When Ca5Bi [Cmmm] is calculated with r2SCAN, the λ_dip (reflectance) is 440 nm and the minimum reflectance of the dip is 39 %. When Ca2S3Zn [No. 164] is calculated with PBEsol, the lowest zone-centre optic mode frequency (negative when imaginary) is 64.00 cm⁻¹, the mean electronic dielectric constant ε_∞ is 6.273, the zero-frequency electronic refractive index (directional average) is 2.505 and the linear birefringence (e-ray index minus o-ray index) is -0.044. When the neutral C_B defect in B2CNp [No. 166] (24-atom supercell) is calculated with PBEsol, the maximum displacement of a host atom from its unrelaxed position is 0.115 Å. When Ta2Co3Si [P63/mmc] is calculated with r2SCAN, the magnetization is 0.061 T and the spin polarization P at the Fermi energy is 12 %. When the v_S defect in MgPS2Se [No. 12] is calculated with r²SCAN+rVV10 with HSE06 band edges, the ZPL (h⁺ capture at q = -1) is 3.03 eV, the lattice reorganization energy λ (h⁺ capture, initial q = -1) is 0.93 eV, the mean phonon energy E_ph for capture of a hole by the -1 charge state is 29 meV, the HR factor S, lower limit (h⁺ capture, charge state -1) is 32.5, the classical activation barrier to radiationless hole capture at a centre of charge -1 is 1.18 eV and the PL peak position for radiative hole capture by the -1 charge state is 2.09 eV. We ran r2SCAN on a (110) slab of Pb2ZrTiO6 (PZT 50/50) [No. 107] (ZrTiO4-terminated, with Pb2O2 beneath, from the bulk band edges) and found that its surface electron affinity (EA) is 2.61 eV. We ran r²SCAN+rVV10 on Co(0001) (P63/mmc)/ZnO(0001)B (P63mc), coincidence cell 2 and found that its d_min (film–substrate) is 2.00 Å and its interface dipole (ID) is -0.169 eV. We ran rVV10 on AgAu3Cr2Pt2 [No. 69] and found that its mean density of states in a window of roughly ±0.2 eV centred on E_F is 0.647 states/eV per atom, its spin polarization near the Fermi level is 80.43 % and its largest atomic spin magnetic moment is 3.559 μB. We ran r²SCAN+rVV10 on La5OSn3 [No. 140] and found that its magnetic moment per atom is 0.11 μ_B/atom. When Ca4O11Ti4 [No. 1] is calculated with r²SCAN+rVV10, the modulus of elasticity in shear is 87 GPa and the modulus of elasticity is 223 GPa. When a (001) slab of Al5Ni2Zr [No. 139] (non-spin-polarized) is calculated with r²SCAN+rVV10, the E_surf is 2.20 J/m². We ran MACE-MPA-0 (machine-learned potential) on ErMoN2 [No. 166] (remark: not the ground state) and found that its ΔE_f is -1.01 eV/atom. We ran HSE06 on NiPt4 [I4/m] and found that its calculated E_g is 0.00 eV. We ran HSE06 on Si (silicon) and found that its magnetic moment per atom is 0.00 μ_B/atom. When AsNaO6Te [No. 163] (temperature: 300) is calculated with HSE06, the HSE06 BTE lattice thermal conductivity κ_L in the best-conducting direction at 300 K is 19.65 W/(m·K), the isotopically pure mean κ_L at 300 K (HSE06, BTE) is 13.74 W/(m·K), the four-phonon scattering fraction for heat-carrying phonons at 300 K (BTE, HSE06) is 13.4 %, the phonon mean free path at 50% cumulative lattice thermal conductivity at 300 K (BTE, HSE06) is 57.9 nm, the lattice contribution to the a-axis thermal conductivity at 300 K (HSE06 + BTE) is 19.65 W/(m·K) and the κ_L along b at 300 K (BTE, HSE06) is 19.65 W/(m·K). When the Ti_Pb defect in O7PbTi3 [No. 11] is calculated with r²SCAN with HSE06 band edges (remark: further charges may be stable), the luminescence band width at 300 K for capture of a hole by the defect with charge +1 is 0.66 eV. When Li2GeO3 (lithium metagermanate) [No. 36] is calculated with SCAN, the shear modulus of a randomly oriented polycrystal is 44.9 GPa, the isotropic Young's modulus is 113 GPa, the Poisson's ratio (polycrystalline average) is 0.259, the c11 is 137 GPa, the c12 is 48.5 GPa and the c13 is 51.8 GPa. We ran r²SCAN+rVV10 on C16H15 [No. 2] and found that its energy above the ground-state hull is 110 meV per atom, its atomization energy per atom is 5.15 eV/atom and its crystallographic density D_x is 1.29 g cm⁻³. We ran r²SCAN+U on Sr2MnHfO6 [C2/m] and found that its Weiss temperature is -83 K. When FeSiY [No. 129] is calculated with r2SCAN, the maximum phonon wavenumber is 343 cm⁻¹, the ⟨ω_ph⟩ is 202 cm⁻¹, the Debye temp. (from avg. phonon frequency) is 387 K, the widest gap in the phonon density of states is 8 cm⁻¹, the zero-point vibrational energy is 37.5 meV per atom and the specific heat at constant volume at 298 K is 0.396 kJ/(kg K). We ran rVV10 on Ca2TeBr2 [C2/m] and found that its average volume per atom is 32.6 Å³ per atom. We ran r2SCAN on Y5Sn3Ge [P63/mcm] and found that its number of electrons in occupied 4d states per Y atom is 2.0, its yttrium 4d band centre (filled states only, Fermi level at zero) is -1.84 eV, its number of electrons in occupied 5s states per Sn atom is 1.4, its tin 5s band centre (filled states only, Fermi level at zero) is -7.24 eV, its number of electrons in occupied 5p states per Sn atom is 3.1 and its tin 5p band centre (filled states only, Fermi level at zero) is -1.91 eV. When F3O3Te2 [No. 148] is calculated with HSE06, the calculated bandgap in the monolayer limit is 4.30 eV. We ran r²SCAN+U on FeTiSbO6 [P42nm] and found that its largest site-resolved magnetic moment is 4.04 μB, its magnetization is 0.00 T and its min(E_non-FM) − E_FM is -10 meV per magnetic atom.